{"compound": "Sr8Sb4OF2", "space_group": "I4/mmm", "method": "r²SCAN+rVV10", "elastic constant (C11) [GPa]": 89.9, "elastic constant (C12) [GPa]": 28.0, "elastic constant (C13) [GPa]": 21.2, "elastic constant (C33) [GPa]": 99.1, "elastic constant (C44) [GPa]": 23.5, "elastic constant (C66) [GPa]": 38.0}